Calculated properties

Task: estimate the r²SCAN result for AlCr₂S₄ in Fd3̄m.
Answer: Im ε_inter at ħω = 3 eV 2.5 and Im ε_inter at ħω = 5 eV 8.3

Q: What does r²SCAN give for Y₂H₂S in P3̄m1?
A: The Im ε_inter at ħω = 0.5 eV is 7.2, the Im ε_inter at ħω = 0.75 eV is 11, the Im ε_inter at ħω = 1 eV is 14, the Im ε_inter at ħω = 1.25 eV is 15, the Im ε_inter at ħω = 1.5 eV is 13 and the Im ε_inter at ħω = 2 eV is 8.4.

Task: estimate the r²SCAN result for MgPtAuZn in I4̄m2.
Answer: Im ε_inter at ħω = 3 eV 9.9 and Im ε_inter at ħω = 5 eV 5.1

Q: What does r²SCAN give for YPTe in Pnma?
A: The Im ε_inter at ħω = 3 eV is 15 and the Im ε_inter at ħω = 5 eV is 12.

Q: What does r²SCAN give for VMoRh in P4/nmm?
A: The Im ε_inter at ħω = 0.5 eV is 77, the Im ε_inter at ħω = 0.75 eV is 51, the Im ε_inter at ħω = 1 eV is 68, the Im ε_inter at ħω = 1.25 eV is 53, the Im ε_inter at ħω = 1.5 eV is 49 and the Im ε_inter at ħω = 2 eV is 39.

Task: estimate the r²SCAN result for Sc₃TiC₂Se₂ in P3m1.
Answer: Im ε_inter at ħω = 0.5 eV 10, Im ε_inter at ħω = 0.75 eV 3.3, Im ε_inter at ħω = 1 eV 3.3, Im ε_inter at ħω = 1.25 eV 5.8, Im ε_inter at ħω = 1.5 eV 6.1 and Im ε_inter at ħω = 2 eV 12

Task: estimate the r²SCAN result for CaMg₂Ir in Pnma.
Answer: Im ε_inter at ħω = 3 eV 9.1 and Im ε_inter at ħω = 5 eV 4.0

Q: What does r²SCAN give for Sc2RuAl in P4/mmm?
A: The Im ε_inter at ħω = 0.5 eV is 17, the Im ε_inter at ħω = 0.75 eV is 17, the Im ε_inter at ħω = 1 eV is 17, the Im ε_inter at ħω = 1.25 eV is 18, the Im ε_inter at ħω = 1.5 eV is 16 and the Im ε_inter at ħω = 2 eV is 25.

Task: estimate the r²SCAN result for Ba2Pt6CuSi in R-3m.
Answer: Im ε_inter at ħω = 3 eV 13 and Im ε_inter at ħω = 5 eV 5.7

Task: estimate the r²SCAN result for SrZn₄ in I4/mmm.
Answer: Im ε_inter at ħω = 0.5 eV 44, Im ε_inter at ħω = 0.75 eV 31, Im ε_inter at ħω = 1 eV 34, Im ε_inter at ħω = 1.25 eV 27, Im ε_inter at ħω = 1.5 eV 24 and Im ε_inter at ħω = 2 eV 13

Q: What does r²SCAN give for CaYSn₆ in P4/mmm?
A: The Im ε_inter at ħω = 3 eV is 10 and the Im ε_inter at ħω = 5 eV is 5.8.

Q: What does r²SCAN give for Sc₂PdGa₉ in P4/mmm?
A: The Im ε_inter at ħω = 0.5 eV is 80, the Im ε_inter at ħω = 0.75 eV is 71, the Im ε_inter at ħω = 1 eV is 72, the Im ε_inter at ħω = 1.25 eV is 57, the Im ε_inter at ħω = 1.5 eV is 49 and the Im ε_inter at ħω = 2 eV is 36.

Task: estimate the r²SCAN result for Ca₄CuIn in C2/c.
Answer: Im ε_inter at ħω = 3 eV 3.2 and Im ε_inter at ħω = 5 eV 3.4

Task: estimate the r²SCAN result for MgZnIn₂ in R3̄m.
Answer: Im ε_inter at ħω = 0.5 eV 98, Im ε_inter at ħω = 0.75 eV 69, Im ε_inter at ħω = 1 eV 57, Im ε_inter at ħω = 1.25 eV 42, Im ε_inter at ħω = 1.5 eV 36 and Im ε_inter at ħω = 2 eV 28

Q: What does r²SCAN give for Ir₂HfSn in P6₃/mmc?
A: The Im ε_inter at ħω = 3 eV is 14 and the Im ε_inter at ħω = 5 eV is 9.5.

Q: What does r²SCAN give for Ti₄Mo₂Si₅ in Ibam?
A: The Im ε_inter at ħω = 0.5 eV is 48, the Im ε_inter at ħω = 0.75 eV is 44, the Im ε_inter at ħω = 1 eV is 37, the Im ε_inter at ħω = 1.25 eV is 27, the Im ε_inter at ħω = 1.5 eV is 22 and the Im ε_inter at ħω = 2 eV is 20.

Task: estimate the r²SCAN result for ScBC in Immm.
Answer: Im ε_inter at ħω = 0.5 eV 56, Im ε_inter at ħω = 0.75 eV 40, Im ε_inter at ħω = 1 eV 30, Im ε_inter at ħω = 1.25 eV 30, Im ε_inter at ħω = 1.5 eV 24 and Im ε_inter at ħω = 2 eV 18

Q: What does r²SCAN give for Ni₂ZnSi₂ in P3̄m1?
A: The Im ε_inter at ħω = 3 eV is 13 and the Im ε_inter at ħω = 5 eV is 12.

Task: estimate the r²SCAN result for CaRhSi3 in I4mm.
Answer: Im ε_inter at ħω = 0.5 eV 85, Im ε_inter at ħω = 0.75 eV 60, Im ε_inter at ħω = 1 eV 41, Im ε_inter at ħω = 1.25 eV 40, Im ε_inter at ħω = 1.5 eV 32 and Im ε_inter at ħω = 2 eV 14

Task: estimate the r²SCAN result for BaMg₆Si₂ in P4/mmm.
Answer: Im ε_inter at ħω = 3 eV 11 and Im ε_inter at ħω = 5 eV 2.7

Task: estimate the r²SCAN result for Sc₂Mg in P3̄m1.
Answer: Im ε_inter at ħω = 0.5 eV 35, Im ε_inter at ħω = 0.75 eV 33, Im ε_inter at ħω = 1 eV 41, Im ε_inter at ħω = 1.25 eV 30, Im ε_inter at ħω = 1.5 eV 23 and Im ε_inter at ħω = 2 eV 16

Q: What does r²SCAN give for La₄Zn₂GaAl in R3̄m?
A: The Im ε_inter at ħω = 3 eV is 10 and the Im ε_inter at ħω = 5 eV is 5.9.

Q: What does r²SCAN give for Y₃Pt₈Zn in R3m?
A: The Im ε_inter at ħω = 0.5 eV is 64, the Im ε_inter at ħω = 0.75 eV is 42, the Im ε_inter at ħω = 1 eV is 41, the Im ε_inter at ħω = 1.25 eV is 23, the Im ε_inter at ħω = 1.5 eV is 20 and the Im ε_inter at ħω = 2 eV is 23.

Q: What does r²SCAN give for Y₅Pd₂Sn in I4/mcm?
A: The Im ε_inter at ħω = 3 eV is 7.7 and the Im ε_inter at ħω = 5 eV is 7.5.

Task: estimate the r²SCAN result for AgGa8 in I4/mmm.
Answer: Im ε_inter at ħω = 3 eV 6.1 and Im ε_inter at ħω = 5 eV 1.6

Task: estimate the r²SCAN result for Ti₁₀Ge₃Si₃ in P6̄2m.
Answer: Im ε_inter at ħω = 3 eV 10 and Im ε_inter at ħω = 5 eV 8.9

Q: What does r²SCAN give for CaY2CBi in P4/mmm?
A: The Im ε_inter at ħω = 3 eV is 11 and the Im ε_inter at ħω = 5 eV is 9.5.

Q: What does r²SCAN give for La₂Pt in Pnma?
A: The Im ε_inter at ħω = 3 eV is 6.8 and the Im ε_inter at ħω = 5 eV is 9.3.

Task: estimate the r²SCAN result for BaAu₁₂Ga₆ in R3̄m.
Answer: Im ε_inter at ħω = 3 eV 7.5 and Im ε_inter at ħω = 5 eV 4.9

Task: estimate the r²SCAN result for Ni₂GaSi in P4/mmm.
Answer: Im ε_inter at ħω = 0.5 eV 25, Im ε_inter at ħω = 0.75 eV 19, Im ε_inter at ħω = 1 eV 21, Im ε_inter at ħω = 1.25 eV 20, Im ε_inter at ħω = 1.5 eV 20 and Im ε_inter at ħω = 2 eV 18

Task: estimate the r²SCAN result for HfZrS in P3m1.
Answer: Im ε_inter at ħω = 3 eV 15 and Im ε_inter at ħω = 5 eV 8.1

Task: estimate the r²SCAN result for ScMnCoB₂ in I4̄m2.
Answer: Im ε_inter at ħω = 0.5 eV 69, Im ε_inter at ħω = 0.75 eV 45, Im ε_inter at ħω = 1 eV 30, Im ε_inter at ħω = 1.25 eV 28, Im ε_inter at ħω = 1.5 eV 26 and Im ε_inter at ħω = 2 eV 23